Computed values

When Ba2Au2Bi3 (C2/m, monoclinic) is calculated with r²SCAN+rVV10, the EFG tensor eigenvalue V_zz for Ba is 5.45 ×10²¹ V/m², the (V_xx − V_yy)/V_zz at the Ba site is 0.71, the Ba quadrupolar coupling constant C_Q (absolute value) is 31.1 MHz and the highest nuclear quadrupole resonance frequency of barium is 16.8 MHz.
When Nb2WFe5B2 (P4/mbm, tetragonal) is calculated with DFT-r2SCAN, the EFG tensor eigenvalue V_zz for Nb is 3.05 ×10²¹ V/m², the (V_xx − V_yy)/V_zz at the Nb site is 0.41, the Nb quadrupolar coupling constant C_Q (absolute value) is 23.6 MHz, the highest nuclear quadrupole resonance frequency of niobium is 3.87 MHz, the EFG tensor eigenvalue V_zz for W is -13.4 ×10²¹ V/m² and the (V_xx − V_yy)/V_zz at the W site is 0.20.
When Pr5Ge3C (P63/mcm, hexagonal) is calculated with DFT-r2SCAN, the EFG tensor eigenvalue V_zz for Ge is 10.0 ×10²¹ V/m², the (V_xx − V_yy)/V_zz at the Ge site is 0.11, the Ge quadrupolar coupling constant C_Q (absolute value) is 47.5 MHz, the highest nuclear quadrupole resonance frequency of germanium is 7.90 MHz, the EFG tensor eigenvalue V_zz for C is -1.26 ×10²¹ V/m² and the (V_xx − V_yy)/V_zz at the C site is 0.00.
We ran DFT-r2SCAN on SrRuO3 (C2221, orthorhombic) and found that its EFG tensor eigenvalue V_zz for Ru is 6.09 ×10²¹ V/m², its (V_xx − V_yy)/V_zz at the Ru site is 0.37, its Ru quadrupolar coupling constant C_Q (absolute value) is 67.7 MHz and its highest nuclear quadrupole resonance frequency of ruthenium is 19.8 MHz.